| compound | space group | method | 300 K resistivity of 8-nm-wide square nanowires calculated with the r²SCAN functional [μΩ-cm] |
|---|---|---|---|
| RbAg₂Au₃ | P6/mmm | r²SCAN | 24.4 |